Calculated properties

We ran r2SCAN on tetragonal Ag2 Ge1 Mg1 Se4 (space group I-4) (remark: without LO-TO splitting) and found that its ω_max(Γ) is 279 cm⁻¹.
When orthorhombic Cu1 Ir2 Y2 (space group Immm) is calculated with r2SCAN, the average volume per atom is 19.5 Å3/atom.
When orthorhombic Mo1 Ni5 Pt6 (space group Cmmm) is calculated with r2SCAN + SOC, the dimensionless magnetic hardness (κ) is 2.90, the theoretical limit of the magnetic energy product (BH)_max is 17 kJ/m³ and the spin contribution to the magnetization is 0.29 T.
We ran r2SCAN on hexagonal Al11 In1 O17 (space group P6_3/mmc) (evaluated at temperature T = 600 K) and found that its median velocity of phonons carrying heat along the worst-conducting direction is 2.3 km/s and its median relaxation time of heat-carrying phonons along the lowest-κ direction is 1.4 ps.
When a crystalline NbTaC2 gate on a-ZrO2 is calculated with r2SCAN with HSE06 band edges (remark: a learned potential made the glass; doubtful), the Schottky barrier to the valence band is 3.847 eV.
When CdCoO2 (space group P4/mmm) is calculated with vdW-DF2, the heat of formation is -0.89 eV per atom.
We ran r2SCAN on triclinic AgH3C5O3S (space group P-1) (evaluated at temperature T = 300 K) and found that its median velocity of phonons carrying heat along the worst-conducting direction is 1.0 km/s and its median relaxation time of heat-carrying phonons along the lowest-κ direction is 8.3 ps.
We ran HSE06 on monoclinic I1 Ir1 Se1 (space group C2/m) and found that its calculated band gap Eg is 1.62 eV.
We ran r2SCAN on tetragonal Ag6 As2 Ba1 (space group P4/mmm) and found that its lightness (L*) is 73, its a* value is -4, its CIELAB b* is -1 and its colour coordinate C* (CIELAB) is 4.
When tetragonal Ni1 Rh3 (space group I4/mmm) is calculated with PBEsol, the bulk modulus K is 271 GPa.
We ran HSE06@PBE on monoclinic Al8 As3 P1 Sb4 (space group C2) (+1.5% strain along [010], no Poisson relaxation) and found that its calculated minimum direct band gap is 1.929 eV.
We ran HSE06 on Y2ScVO6 (space group R3) and found that its largest magnitude of the magnetisation integrated over one V-centred atomic sphere is 1.54 μB.
When Ba3Po2Se (space group P-3m1) is calculated with r2SCAN+rVV10 shifted to the HSE06 gap, the n(E ⊥ c) at 589 nm is 2.65 and the refractive index n in the crystallographic c direction at λ = 589 nm is 2.64.
When the monoclinic Al6 Co2 Ni3 Pt1 (100) surface (space group P2/m) (film 6.1 angstroms in thickness) is calculated with r2SCAN+rVV10 (remark: doubtful: it includes the strain energy of another functional's geometry), the surface energy σ is 2.22 J/m^2.
When orthorhombic Ag2 Au1 Pt1 (space group Pmm2) is calculated with PBEsol, the heat of formation is -0.01 eV per atom.
When orthorhombic Ag1 Mg1 Se2 Tl1 (space group Cmme) is calculated with HSE06, the calculated min. direct gap is 1.98 eV, the bandgap calculated with spin–orbit coupling (SOC) is 1.72 eV and the calculated direct band gap with SOC is 1.87 eV.
When monoclinic silver(II) oxide is calculated with r2SCAN, the phonon free energy Fph(50 K) is 50 meV atom⁻¹, the phonon free energy Fph(100 K) is 46 meV atom⁻¹, the phonon free energy Fph(200 K) is 30 meV atom⁻¹, the phonon free energy Fph(298 K) is 5 meV atom⁻¹, the phonon free energy Fph(600 K) is -109 meV atom⁻¹ and the phonon free energy Fph(1000 K) is -318 meV atom⁻¹.
When monoclinic Ag1 K1 O3 S1 Zn3 (space group Cm) is calculated with SevenNet-0 (machine-learned potential), the G_VRH is 19.95 GPa, the VRH Young's modulus is 52.25 GPa, the highest Γ-point phonon frequency of the simulation cell is 581.1 cm⁻¹, the polycrystalline Poisson's ratio ν (Hill average) is 0.309, the isotropic aggregate VP is 3.941 km/s and the polycrystalline transverse sound velocity is 2.072 km/s.
When a missing Sc atom (v_{Sc}) in orthorhombic Al1 N2 Sc1 (space group Pmc2_1) is calculated with r2SCAN with HSE06 band edges, the number of unpaired electrons (q = +3) is 0.00, the number of unpaired electrons (q = +2) is 1, the number of unpaired electrons (q = +1) is 0.00, the number of unpaired electrons (q = -1) is 2, the number of unpaired electrons (q = -2) is 1 and the number of unpaired electrons (q = -3) is 0.00.
When monoclinic Ag5 Au5 Ga2 (space group C2/m) is calculated with r2SCAN, the EFG tensor eigenvalue Vzz for Ga is 1.65 ×10²¹ V/m², the asymmetry parameter η of the Ga EFG tensor is 0.50, the unsigned quadrupole coupling constant (QCC) of Ga is 6.81 MHz and the highest Ga NQR frequency is 3.55 MHz.
We ran r2SCAN on monoclinic K2W2O7 (potassium ditungstate) (space group P2_1/c) (remark: has imaginary modes) and found that its phonon ω_min (imaginary modes negative) is -56 cm⁻¹, its max. phonon frequency is 995 cm⁻¹ and its highest Γ-point LO phonon wavenumber is 927 cm⁻¹.
We ran r2SCAN+rVV10 with HSE06 band edges on the potassium lutetium sulfide (10-14)/Rb2HgO2(001) heterointerface and found that its hole barrier from KLuS2 into Rb2HgO2 is 2.45 eV and its electron barrier from Rb2HgO2 into KLuS2 is 2.33 eV.
We ran r2SCAN on tetragonal Ba1 Ca2 Pt1 Y1 (space group P4/mmm) and found that its Drude ħω_p (rms average over x, y and z) is 2.330 eV, its ħω_p,ab is 2.067 eV, its intraband plasma frequency ωp (E ∥ c) is 2.783 eV, its orientationally averaged ρλ figure of merit is 27.43 10⁻¹⁶ Ω m², its ρλ perpendicular to the c-axis is 32.78 10⁻¹⁶ Ω m² and its ρ0λ along c is 20.68 10⁻¹⁶ Ω m².
When the (10-10) surface of ScHfP2 (space group R-3m) (4.2 Å film) is calculated with r2SCAN+SOC, the work function φ is 3.97 eV.
When a randomly mixed alloy of Al3.733Y0.267C3 (space group R-3m) is calculated with r2SCAN (remark: The semilocal gap was 0.06 eV narrower at other k-points than at the end members' valleys, so the gap is too wide by about that), the mixing enthalpy ΔH_mix is 48.9 meV atom⁻¹, the interaction parameter of mixing Ω_mix is 1.374 eV per shared site, the calculated density is 3.16 g/cc and the excess volume over the linear Vegard interpolation between end members is 0.6 %.
We ran r2SCAN on monoclinic C2 Nb1 Zr2 (space group C2/m) and found that its elastic stiffness C44 is 82.2 GPa, its elastic stiffness C55 is 122 GPa, its elastic stiffness C66 is 110 GPa, its elastic stiffness C15 is 38.9 GPa, its elastic stiffness C25 is 15.5 GPa and its elastic stiffness C35 is -15.7 GPa.
We ran r2SCAN+U+rVV10 on Ni2(SeO3)(SeO4) (space group Cm) and found that its heat of formation is -0.87 eV per atom.
We ran r2SCAN+U on orthorhombic Mo1 Ni3 O10 Te2 (space group P2_12_12_1) and found that its EFG tensor eigenvalue Vzz for Mo is 9.18 ×10²¹ V/m², its asymmetry parameter η of the Mo EFG tensor is 0.51, its unsigned quadrupole coupling constant (QCC) of Mo is 4.88 MHz and its highest Mo NQR frequency is 1.40 MHz.
When Te replacing Se (Te_{Se}) (next to 2 Cd and 4 Mg) in monoclinic Cd4 Mg2 S3 Se3 (space group P2/m) (sublattice concentration 1/6) is calculated with vdW-DF3-opt1, the ΔE_sub is 1.08 eV.
We ran r2SCAN on tetragonal Ni1 Pd2 Ti1 (space group P4/mmm) and found that its EFG tensor eigenvalue Vzz for Ti is -0.14 ×10²¹ V/m², its asymmetry parameter η of the Ti EFG tensor is 0.00, its unsigned quadrupole coupling constant (QCC) of Ti is 0.816 MHz, its highest Ti NQR frequency is 0.175 MHz, its EFG tensor eigenvalue Vzz for Ni is -4.21 ×10²¹ V/m² and its asymmetry parameter η of the Ni EFG tensor is 0.00.
When tetragonal Ca1 Cu3 La2 (space group P4/mmm) is calculated with r2SCAN, the elastic stiffness C11 is 72.7 GPa, the elastic stiffness C12 is 36.4 GPa, the elastic stiffness C13 is 34.1 GPa, the elastic stiffness C33 is 80.0 GPa, the elastic stiffness C44 is 20.9 GPa and the elastic stiffness C66 is 25.9 GPa.
In the lab, unstrained Ga2Se3 (β, Cc) shows a band gap of 1.98 eV (300 K, electrical). When monoclinic gallium(III) selenide (ε_[001] = -1%, uniaxial) is calculated with HSE06, the calculated minimum direct band gap is 2.123 eV.